First-principles data

Compound  Space group  Method  Directionally averaged long-wavelength refractive index  Birefringence (ne − no)
AgBa₂O₂I  R3̄m  PBEsol  2.055  -0.008